First-principles data

NaCuTe [Pnma] (temperature: 600) was studied in PET-OMAD, anharmonic (SCPH), on a structure that the potential relaxed and DFT didn't, where its vibrational entropy at 600 K by SCPH in a learned potential equals 175.2 J/(mol K) and its temperature from which it is stable by SCPH in a learned potential equals 0.0 K.
Within PET-OMAD, anharmonic (SCPH), on a structure that the potential relaxed and DFT didn't, Na2Ag3Sb5Te10 [C2/m, no. 12] (temperature: 600) is found to have a vibrational entropy at 600 K by SCPH in a learned potential of 1314 J/(mol K), a temperature from which it is stable by SCPH in a learned potential of 0.0 K and an anharmonicity σ, without zero-point motion, at 600 K by SCPH in a learned potential of 0.50.
Within PET-OMat, anharmonic (SCPH), on a structure that the potential relaxed and DFT didn't, Na2BaAs2 [I4/mmm, no. 139] (temperature: 600) is found to have a vibrational entropy at 600 K by SCPH in a learned potential of 297.0 J/(mol K) and a temperature from which it is stable by SCPH in a learned potential of 0.0 K.
LiAgTe [Pnma, no. 62] (temperature: 600) was studied in PET-OMAD, anharmonic (SCPH), on a structure that the potential relaxed and DFT didn't, where its vibrational entropy at 600 K by SCPH in a learned potential equals 175.8 J/(mol K) and its temperature from which it is stable by SCPH in a learned potential equals 0.0 K.